Computed values

| Crystal | Space group | System | Theory | Remark | Result |
|---|---|---|---|---|---|
| CsCl-type InRh | - | Rh 3d5/2 core level | HSE06 hybrid DFT | - | binding energy E$_B$ (E$_F$ = 0) 304.87 eV |
| monoclinic Ni$_3$RuSi$_4$ | Pm, No. 6 | - | r2SCAN meta-GGA | - | main component V$_{zz}$ of the EFG tensor at Ru 8.10 ×10²¹ V/m²; η$_Q$(Ru) 0.86; absolute value of the nuclear quadrupole coupling constant of ruthenium 90.1 MHz; highest Ru NQR frequency 24.4 MHz |
| triclinic AgNbS$_4$ | P1, No. 1 | - | r2SCAN meta-GGA | - | modulus of elasticity in shear 9.7 GPa; elastic modulus 25.9 GPa; Poisson's ratio σ 0.34; mass density 3.91 g/cc; K 14.9 GPa; A$_U$ 20 |
| monoclinic Cs$_2$FeI$_4$ | P2$_1$/m, No. 11 | - | r2SCAN+U+rVV10 | - | main component V$_{zz}$ of the EFG tensor at Fe 19.0 ×10²¹ V/m²; η$_Q$(Fe) 0.03 |
| benitoite-type BaO$_9$Si$_4$ | - | - | r2SCAN meta-GGA | - | total magnetic moment per atom 0.00 Bohr magnetons per atom |
| monoclinic DyEr$_2$Li$_3$S$_6$ | C2/m, No. 12 | - | HSE06 hybrid DFT | 4f levels left out | calculated band gap E$_g$ 2.89 eV |
| tetragonal Pb$_2$SeTe | P4/nmm, No. 129 | +2.4% (001) biaxial strain | SOGGA | - | minimum optical phonon frequency ω$_{min}$ at the Γ point (imaginary modes negative) -44.75 cm-1 |
| monoclinic Au$_2$La$_3$Rh | C2/m, No. 12 | - | r2SCAN meta-GGA | - | perceptual lightness L* 81; a* 12; b* (CIELAB color) 19; chroma C* 23 |